With DFT-r2SCAN, we obtain for Mg1 Sn1 Ta1 (P4/nmm, tetragonal) a N_5d(EF) of Ta in states/(eV·Ta atom) of 0.61, a N_5s(EF) of Sn in states/(eV·Sn atom) of 0.032 and a N_5p(EF) of Sn in states/(eV·Sn atom) of 0.37.

Calculations on Al3 Ba1 Ir1 (Imma, orthorhombic) with DFT-r2SCAN yield a N_5d(EF) of Ba in states/(eV·Ba atom) of 0.15, a N_5d(EF) of Ir in states/(eV·Ir atom) of 0.27 and a N_3p(EF) of Al in states/(eV·Al atom) of 0.18.

With DFT-r2SCAN, we obtain for Ag9 La11 Ni4 (Cmmm, orthorhombic) a N_5d(EF) of La in states/(eV·La atom) of 1.17, a N_4f(EF) of La in states/(eV·La atom) of 0.12, a N_3d(EF) of Ni in states/(eV·Ni atom) of 0.30 and a N_4d(EF) of Ag in states/(eV·Ag atom) of 0.063.

Calculations on P1 Sn1 Ti2 (R3m, rhombohedral) with DFT-r2SCAN yield a N_3d(EF) of Ti in states/(eV·Ti atom) of 1.15, a N_5s(EF) of Sn in states/(eV·Sn atom) of 0.008, a N_5p(EF) of Sn in states/(eV·Sn atom) of 0.24 and a N_3p(EF) of P in states/(eV·P atom) of 0.029.